| Compound | Space group | Theory | Remark | Magnetic moment [μB per formula unit] |
|---|---|---|---|---|
| monoclinic Pd8SnV2 | C2/m | r²SCAN | - | 0.00 |
| monoclinic Sc2Te4V | Cm | r²SCAN | - | 0.00 |
| rhombohedral Co3H4O8P2 | R-3m | r2SCAN+U+rVV10 | the magnetic order is undecided | 9.00 |
| tetragonal CaClF3Pb | P4/nmm | vdW-DF3-opt2 | - | 0.00 |
| orthorhombic Ag47BiS24 | Amm2 | r2SCANh | - | 0.00 |
| orthorhombic B2Co2FeMn | Fmm2 | r²SCAN | - | 7.82 |
| NaTiCl3 | Fddd | r2SCAN+U+rVV10 | - | 0.00 |
| L12 GaNi3 | - | GGA-PBE | - | 0.78 |
| cubic BaGePd | P213 | r²SCAN | - | 0.00 |
| cubic C6Cs2LiN6Os | Fm-3m | LDA | doubtful: the smearing may have much effect on the result | 0.00 |
| cubic Hf4Pd3Se | Im-3m | GGA-PBEsol | - | 0.00 |
| hexagonal Mn3Sn | P63/mmc | PW91 | other calculations of this phase find no net moment | 5.18 |
| tetragonal InNb3O6 | P4/mmm | r²SCAN | - | 0.00 |
| cubic CPa | Fm-3m | r²SCAN | - | 0.00 |
| tetragonal AlCuTe4Zn2 | I-4 | r²SCAN | - | 0.00 |
| ZrPtSn | F-43m | r²SCAN | - | 0.00 |
| tetragonal B2CoFe | I-4m2 | GGA-PBE | - | 1.53 |
| Ni7Pd | Fm-3m | WC | - | 4.87 |
| cubic Pt4YZn | F-43m | GGA-PBEsol | - | 0.00 |
| monoclinic AuCr2LiO4 | Cm | r2SCAN+U | - | 0.00 |
| hexagonal BiCu72Si23 | P-6m2 | r²SCAN | - | 0.00 |
| trigonal Dy7Ga5O36Sr18 | P-3 | HSE06 | 4f moments left out | 0.00 |
| hexagonal BaO6SrV2 | P-6m2 | LDA | - | 0.50 |
| orthorhombic Co2RhSn3 | Cmmm | r²SCAN | - | 0.00 |